Calculated properties

| Formula | Symmetry | Method | Result |
|---|---|---|---|
| scandium gallium oxide (ScGaO₃) | R32 | DFT (PBEsol) | volume of the conventional unit cell (hexagonal axes, Z = 6) 320.4 Å³ |
| palladium mercury antimonide (Pd₅HgSb) | P4/mmm | r2SCAN meta-GGA | cell volume V (7 atoms) 121.9 Å³; volume per atom 17.41 Å³ |